Calculated properties

[r2SCAN+rVV10] Se6Br2 in C2: field gradient Vzz at Br = 74.18 10²¹ V/m², asymmetry η of the gradient at Br = 0.19, quadrupole resonance frequency of ⁷⁹Br = 278.6 MHz, quadrupole coupling of ⁷⁹Br = 553.7 MHz